Computed values

crystal & symmetry & theory & result \\
\hline
TiS & P-6m2 & PET-OMAD-S (machine-learned potential) & bulk modulus B 142 GPa \\
NbRhCo2 & P4/mmm & MACE-MPA-0 (machine-learned potential) & lowest optical phonon frequency at Γ (imaginary shown as negative) 123.7 cm-1 \\
Al2ZrSi & I4/mmm & DFT (PBE) & E_f -0.5 eV atom⁻¹ \\
PbBaLi2 & Pmmn & r2SCAN+rVV10 & E_f -0.5 eV atom⁻¹ \\